With r²SCAN+rVV10, we obtain for Ba$_{2}$LaGeS$_{5}$ (space group No. 36) a shear modulus of 22.3 GPa, an E of 57.1 GPa, a Poisson's ratio of 0.28, a density ρ of 4.33 g/cm^3, a bulk modulus under hydrostatic loading of 40.4 GPa and a Ranganathan–Ostoja-Starzewski anisotropy index of 0.96.
With r²SCAN+U+rVV10 shifted to the HSE06 gap, we obtain for triclinic RbK2TiCl6 (space group P1) a long-wavelength refractive index of 1.64, an ion-clamped dielectric constant of 2.68, a refractive index at 589 nm of 1.67, a long-wavelength birefringence of 0.017, a Δn at 589 nm of 0.020 and a direct optical absorption onset E$_{onset}$ at 1 μm⁻¹ of 4.63 eV.
Calculations on HfNb$_{6}$Cl$_{18}$ (space group No. 148) with r²SCAN+rVV10 shifted to the HSE06 gap yield a refractive index for 589 nm light polarised normal to the c axis of 2.03 and a refractive index for 589 nm light polarised parallel to the c-axis of 2.06.
With DFT-r2SCAN, we obtain for Ba$_{2}$Pt$_{3}$In$_{5}$ (space group No. 72) a V/N of 25.9 Å3/atom.
Calculations on ICl (space group No. 14) with r²SCAN+rVV10 yield an iodine 5p occupation number per atom of 4.6, a band center ε_5p − E$_{VBM}$ of occupied I states of -2.25 eV, a chlorine 3p occupation number per atom of 5.3 and a band center ε_3p − E$_{VBM}$ of occupied Cl states of -2.51 eV.
Calculations on FrPt$_{2}$Se$_{3}$ (space group No. 166) with r²SCAN+rVV10 yield an in-plane (ab) electron effective mass of 0.34 m₀ and a conduction-band effective mass along c of 0.89 m₀.
With DFT-PBEsol, we obtain for Mo$_{2}$Ru$_{4}$RhAl (space group No. 166) a V/N of 14.0 Å3/atom.
Calculations on Rb3In3SnO8 (space group R-3m) with DFT-r2SCAN yield an in-plane (ab) electron effective mass of 0.31 m₀ and a conduction-band effective mass along c of 0.43 m₀.
With DFT-PBEsol, we obtain for Pb$_{2}$Cd$_{2}$SSe$_{3}$ (space group No. 8) (at 3 GPa) a theoretical VBM–CBM gap of 0.25 eV.
With DFT-r2SCAN, we obtain for In$_{3}$GaAs$_{4}$ (space group No. 115) a lattice constant a of 4.237 Å, a c lattice constant of 12.03 Å, a density ρ of 5.490 g/cm^3 and an avg. NN distance r$_{NN}$ of 2.582 Å.
With r²SCAN with HSE06 band edges, we obtain for N on O's site in ScInO3 (space group R-3) (remark: further charges may be stable) an emission FWHM at room temperature for electron capture in charge state 0 of 0.59 eV.
With r²SCAN+rVV10, we obtain for the 2D heterostructure CaFI/PtSSe an interlayer adhesion energy of 11.3 meV/Å^2, a d$_{interlayer}$ of 3.73 Å and an interface dipole (ID) of -0.108 eV.
Calculations on Zn$_{4}$MnTe$_{5}$ (space group No. 82) (at 300 K) with r²SCAN+rVV10 yield a wavenumber below which vibrational modes carry 50% of the heat current of 30 cm^-1 and a wavenumber below which vibrational modes carry 90% of the heat current of 67 cm^-1.
In the lab, CaSO4·2H2O (C2/c) shows a static permittivity of 10.3 (298 K, component 33). Calculations on CaSO$_{4}$·2H$_{2}$O (space group No. 15) with r²SCAN and r²SCAN+rVV10 yield an ε(0) of 6.5.
Calculations on Ga substituting for Mg in Mg6TiO8 (space group Fm-3m) (16.7% Ga) with SCAN+rVV10 (remark: doubtful: the run may have ended in a false, metastable or unconverged electronic or spin state) yield a total spin moment m$_{s}$ of the cell of 0.000 Bohr magnetons and a maximum spin magnetic moment on a single atom of 0.001 Bohr magnetons.
Calculations on SrCoSbO$_{5}$ (space group No. 15) with r²SCAN+U yield a largest sphere-integrated spin magnetic moment of 2.85 Bohr magnetons.